{"compound": "tetragonal ZnAl2Te4", "space_group": "No. 82", "system": "n-type carriers", "method": "r2SCAN + spin-orbit coupling", "thermoelectric power (TEP) at 900 K with doping of 1e+18 per cubic centimetre [uV/K]": -637, "thermoelectric power (TEP) at 900 K with doping of 1e+19 per cubic centimetre [uV/K]": -441, "thermoelectric power (TEP) at 900 K with doping of 1e+20 per cubic centimetre [uV/K]": -259, "thermoelectric power (TEP) at 900 K with doping of 1e+21 per cubic centimetre [uV/K]": -119}
{"compound": "orthorhombic MgSn2O5", "space_group": "No. 63", "system": "n-type carriers", "method": "HSE06 + spin-orbit coupling", "thermoelectric power (TEP) at 900 K with doping of 1e+18 per cubic centimetre [uV/K]": -484, "thermoelectric power (TEP) at 900 K with doping of 1e+19 per cubic centimetre [uV/K]": -289, "thermoelectric power (TEP) at 900 K with doping of 1e+20 per cubic centimetre [uV/K]": -119}
{"compound": "monoclinic BeP2", "space_group": "No. 15", "system": "n-type carriers", "method": "r2SCAN + spin-orbit coupling", "remark": "The undoped crystal's own electrons and holes change the coefficient by 10 μV/K or more up to 10¹⁸ per cm³ at 900 K, and the second set's often at heavier doping and lower temperature too. Those values hang on the gap, and on giving electrons and holes the same relaxation time. r2SCAN usually makes a gap too narrow. HSE06 gives these bands a gap of 1.53 eV", "thermoelectric power (TEP) at 900 K with doping of 1e+18 per cubic centimetre [uV/K]": -605, "thermoelectric power (TEP) at 900 K with doping of 1e+19 per cubic centimetre [uV/K]": -492, "thermoelectric power (TEP) at 900 K with doping of 1e+20 per cubic centimetre [uV/K]": -298, "thermoelectric power (TEP) at 900 K with doping of 1e+21 per cubic centimetre [uV/K]": -127}
{"compound": "tetragonal LaInOSe2", "space_group": "No. 129", "system": "n-type carriers", "method": "HSE06 + spin-orbit coupling", "thermoelectric power (TEP) at 900 K with doping of 1e+18 per cubic centimetre [uV/K]": -675, "thermoelectric power (TEP) at 900 K with doping of 1e+19 per cubic centimetre [uV/K]": -478, "thermoelectric power (TEP) at 900 K with doping of 1e+20 per cubic centimetre [uV/K]": -288, "thermoelectric power (TEP) at 900 K with doping of 1e+21 per cubic centimetre [uV/K]": -145}
{"compound": "Zr3N4", "space_group": "Pnma", "system": "holes", "method": "r2SCAN + spin-orbit coupling", "thermoelectric power (TEP) at 900 K with doping of 1e+18 per cubic centimetre [uV/K]": 654, "thermoelectric power (TEP) at 900 K with doping of 1e+19 per cubic centimetre [uV/K]": 459, "thermoelectric power (TEP) at 900 K with doping of 1e+20 per cubic centimetre [uV/K]": 268, "thermoelectric power (TEP) at 900 K with doping of 1e+21 per cubic centimetre [uV/K]": 117}
{"compound": "trigonal Cu2GaAlO4", "space_group": "No. 164", "system": "n-type carriers", "method": "r2SCAN + spin-orbit coupling", "thermoelectric power (TEP) at 900 K with doping of 1e+18 per cubic centimetre [uV/K]": -568, "thermoelectric power (TEP) at 900 K with doping of 1e+19 per cubic centimetre [uV/K]": -371, "thermoelectric power (TEP) at 900 K with doping of 1e+20 per cubic centimetre [uV/K]": -184, "thermoelectric power (TEP) at 900 K with doping of 1e+21 per cubic centimetre [uV/K]": -47}
{"compound": "monoclinic Bi4Se5S", "space_group": "No. 12", "system": "n-type carriers", "method": "HSE06 + spin-orbit coupling", "thermoelectric power (TEP) at 900 K with doping of 1e+18 per cubic centimetre [uV/K]": -106, "thermoelectric power (TEP) at 900 K with doping of 1e+19 per cubic centimetre [uV/K]": -112, "thermoelectric power (TEP) at 900 K with doping of 1e+20 per cubic centimetre [uV/K]": -132}
{"compound": "orthorhombic ReP3", "space_group": "No. 62", "system": "free holes", "method": "HSE06 + spin-orbit coupling", "thermoelectric power (TEP) at 900 K with doping of 1e+18 per cubic centimetre [uV/K]": -17, "thermoelectric power (TEP) at 900 K with doping of 1e+19 per cubic centimetre [uV/K]": 143, "thermoelectric power (TEP) at 900 K with doping of 1e+20 per cubic centimetre [uV/K]": 226, "thermoelectric power (TEP) at 900 K with doping of 1e+21 per cubic centimetre [uV/K]": 108}